Rb4IBr3F4 (Amm2) / HSEsol (remark: doubtful: it includes the strain energy of another functional's geometry) / alloy formation enthalpy from the I4/mmm parent compounds RbIF and RbBrF -6.442 meV/atom